1. Co2TeSe3 (space group C2/m): r²SCAN+rVV10 mean Bader basin volume (Co) 10.6 Å³, mean Bader basin volume (Te) 25.5 Å³, mean Bader basin volume (Se) 22.4 Å³